Calculated properties

Cu1 Hf1 Se3 Tl1(041) (space group Cmcm, no. 63), half a plane of HfSe₂ termination above Se; r2SCAN; tensile surface stress averaged over directions: 0.0 N/m
Ag1 Ba1 F1 Te1 (space group P4/nmm, no. 129), Te 3d photoelectron line, reference: NiTe2, in space group 164; r2SCAN; binding energy from the valence band top: 572.24 eV; binding energy shift: -0.38 eV; initial state part of the shift: -1.41 eV; screening part of the shift: 1.03 eV
Ga2 Ir1 La1 Ru1 (space group I4̄m2, no. 119); r2SCAN; states at Fermi level with spin-orbit coupling: 0.32 per eV per atom
La2MnNi9 (space group Cmmm); r2SCAN; states at the Fermi level: 0.64 per eV per atom